First-principles data

YPdZn (C2/m, monoclinic); r²SCAN; free-carrier plasma frequency 4.44 eV; rms Fermi velocity ⟨v_F²⟩^(1/2) 4.98 ×10⁵ m/s; λ × ρ_0 13.8 ×10⁻¹⁶ Ω m²; minimum plasma energy ħω_p 3.39 eV; ħω_p (max) 5.29 eV; ρ × λ (best axis) 10.5 ×10⁻¹⁶ Ω m²
Fr2CuCr4O14·2H2O (P-1, triclinic); r2SCAN+U; saturation magnetization 0.029 T
Ba4In2Te2Se5 (P4/mbm); r²SCAN; magnetization M 0.00 μB per atom
low-temperature Mn4Al11, without spin polarization; r²SCAN; bulk modulus B_0 142 GPa
stannite Cu2ZnSiTe4, temperature: 900, bands: hse06, carriers: electrons, doping: 19; phonons at Γ and the response to a field (r2SCAN); static dielectric constant used in AMSET 12.9; ħω_po 24 meV
CaBiSbO6 (P-31c, trigonal), at a temperature of 600 K; r²SCAN; a-axis κ_ph within one 100 nm crystallite 3.4 W/m-K; b-axis κ_ph within one 100 nm crystallite 3.4 W/m-K; κ_L along c in a single 100 nm grain 1.5 W/m-K
amorphous Si2N2O, holes trapped by the film itself; HSE (remark: this method failed its lab check in oxides; a learned potential made the glass); σ[ε(+1/0)] over sites, level referenced to the VBM 0.30 eV
RbSH (P21/m, monoclinic); r2SCAN+rVV10; computed direct band gap 3.65 eV
RuCu2 (P-3m1, trigonal); HSE (remark: without LO-TO splitting); ω_max(Γ) 223 cm⁻¹
Cs3OsO5 (Cmcm, orthorhombic); r²SCAN; Bader volume averaged over Cs sites 33.8 Å3; Bader volume averaged over Os sites 11.3 Å3; Bader volume averaged over O sites 16.3 Å3
Sr3La(CN2)2F5 (Cm); r²SCAN; Bader volume averaged over Sr sites 16.6 Å3; Bader volume averaged over La sites 17.6 Å3; Bader volume averaged over C sites 6.5 Å3; Bader volume averaged over N sites 17.2 Å3; Bader volume averaged over F sites 13.3 Å3
Ag2ScPd2 (C2/m, monoclinic); HSE; computed E_g 0.00 eV